Calculated properties

We ran HSE06 hybrid DFT on SnAuCu (space group I4/mmm) and found that its density of states within about 0.4 eV of the Fermi level is 0.255 states/eV per atom.

When the (211) face of Ge₂ClF₃ (space group P2₁3) is calculated with r2SCAN meta-GGA (remark: perhaps lowered by a distortion), the surface energy is 0.1 J/m2.

We ran r2SCAN with HSE06 band edges on Au vacancy in BaAu2O4 (space group I41/a) and found that its transition level above valence band (+1/0) is 0.97 eV, its transition level below conduction band (+1/0) is 2.13 eV, its transition level above valence band (0/-1) is 1.60 eV, its transition level below conduction band (0/-1) is 1.49 eV, its transition level above valence band (-1/-2) is 2.27 eV and its transition level below conduction band (-1/-2) is 0.83 eV.

We ran r2SCAN meta-GGA on GaAgTi (space group P6₃/mmc) (+1% (0001) biaxial strain) and found that its strain normal to the (0001) plane is -0.733 %.